Formula	Space group	Theory	Result
chalcopyrite silver indium sulfide	-	r2SCANh	volume of the conventional unit cell 393.0 Å³; number of formula units Z 4; volume per atom 24.56 Å³
AlVO4	P-1	r²SCAN	volume of the conventional unit cell 424.4 Å³; number of formula units Z 6
cubic BaTaO$_{3}$	Pm$\bar{3}$m	r²SCAN	volume of the conventional unit cell (Z = 1) 69.17 Å³; volume per atom 13.83 Å³
hexagonal CuNiO$_{2}$	P6$_{3}$/mmc	r2SCAN+U	volume of the conventional unit cell 84.48 Å³; number of formula units Z 2
orthorhombic Au$_{2}$AlGaS$_{4}$	I222	LDA	volume of the conventional unit cell (16 atoms) 321.8 Å³; volume per atom 20.11 Å³
IrAl2	Immm	r2SCAN-L	volume of the conventional unit cell (Z = 2) 84.36 Å³; volume per atom 14.06 Å³
IrWO5	Amm2	MACE-MPA-0 (machine-learned potential)	volume of the conventional unit cell 191.5 Å³; number of formula units Z 2
hexagonal CuCNTe	P6$_{3}$mc	PET-OMat-S (machine-learned potential)	volume of the conventional unit cell (Z = 2) 190.6 Å³
rhombohedral Ge$_{5}$S$_{6}$	R$\bar{3}$m	r2SCAN+D4	volume of the conventional unit cell (hexagonal axes, 33 atoms) 681.1 Å³
tetragonal TiCoNi$_{2}$Al$_{4}$	P4/mmm	PET-OMat-S (machine-learned potential)	volume of the conventional unit cell 104.2 Å³; number of formula units Z 1; volume per atom 13.03 Å³
Ba3SnO5	I4/mcm	HSEsol	volume of the conventional unit cell 639.4 Å³; number of atoms in the cell 36
Tl2UF6	Immm, orthorhombic	r2SCAN+U	volume of the conventional unit cell (18 atoms) 342.4 Å³; volume per atom 19.02 Å³